With r²SCAN with HSE06 band edges, we obtain for Sn vacancy in SnGeO4 [I41md] (in the growth that favours it most) a formation energy with Fermi level at valence band top (charge -3) of 14.02 eV and a formation energy with Fermi level at valence band top (charge -4) of 16.53 eV. Calculations on N on O's site in anorthite (CaAl2Si2O8) [P-1] (site 2i at 0.01 0.07 0.33, in the growth that favours it most) with r²SCAN with HSE06 band edges yield a formation energy with Fermi level at valence band top (charge +3) of -0.37 eV, a formation energy with Fermi level at valence band top (charge +2) of 0.62 eV, a formation energy with Fermi level at valence band top (charge 0) of 2.48 eV and a formation energy with Fermi level at valence band top (charge -1) of 5.79 eV. With r²SCAN with HSE06 band edges, we obtain for the point defect Dy_{Ba} in cubic BaSnO3 (in the growth that favours it most) (remark: further charges may be stable) a formation energy with Fermi level at valence band top (charge +1) of -1.36 eV and a formation energy with Fermi level at valence band top (charge 0) of 1.15 eV. Calculations on the point defect N_{Se} in Ta2Pt3Se8 [Pbam] (site 4g at 0.03 0.84 0, in the growth that favours it most) with r²SCAN with HSE06 band edges yield a formation energy with Fermi level at valence band top (charge +1) of 2.63 eV and a formation energy with Fermi level at valence band top (charge -1) of 3.09 eV. Calculations on Bi vacancy in Bi3In5S12 [C2/m] (site 4i at 0.45 0 0.29, in the growth that favours it most) with r²SCAN with HSE06 band edges (remark: further charges may be stable) yield a formation energy with Fermi level at valence band top (charge +1) of 0.43 eV, a formation energy with Fermi level at valence band top (charge 0) of 1.67 eV, a formation energy with Fermi level at valence band top (charge -1) of 2.28 eV and a formation energy with Fermi level at valence band top (charge -3) of 4.14 eV. Calculations on the point defect N_{Al} in Al5C3N [P6_3mc] (site 2b at 1/3 2/3 0.89, in the growth that favours it most) with r²SCAN with HSE06 band edges (remark: further charges may be stable) yield a formation energy with Fermi level at valence band top (charge 0) of 5.08 eV, a formation energy with Fermi level at valence band top (charge -1) of 6.54 eV and a formation energy with Fermi level at valence band top (charge -2) of 8.09 eV. With r²SCAN with HSE06 band edges, we obtain for the point defect V_{Mo} in LiTlNd2Mo4O16 [C2/c] (site 8f at 0.01 0.25 0.65, in the growth that favours it most) a formation energy with Fermi level at valence band top (charge +2) of 4.15 eV, a formation energy with Fermi level at valence band top (charge +1) of 3.87 eV, a formation energy with Fermi level at valence band top (charge -1) of 7.02 eV, a formation energy with Fermi level at valence band top (charge -2) of 8.78 eV, a formation energy with Fermi level at valence band top (charge -3) of 10.77 eV and a formation energy with Fermi level at valence band top (charge -5) of 16.29 eV. Calculations on the point defect Ti_{Ta} in titanite-type CaAlTaO5 (in the growth that favours it most) with r²SCAN with HSE06 band edges yield a formation energy with Fermi level at valence band top (charge 0) of 1.97 eV, a formation energy with Fermi level at valence band top (charge -1) of 3.09 eV and a formation energy with Fermi level at valence band top (charge -2) of 8.29 eV.